BaB2C2 (P4/mbm) was studied in r²SCAN, where its solar energy absorption of an opaque layer equals 69 %, its light transmittance τ_v of a 10 nm layer equals 64 %, its bandwidth of hyperbolic dispersion equals 0.00 eV and its absorptive part ε_2 of the interband dielectric function averaged from 800 to 2500 nm equals 9.8.
Within r2SCAN+U+rVV10, the silver nickel fluoride AgNiF2 (R-3m) is found to have a solar energy absorption of an opaque layer of 44 %, a bandwidth of hyperbolic dispersion of 2.33 eV and an absorptive part ε_2 of the interband dielectric function averaged from 800 to 2500 nm of 1.7.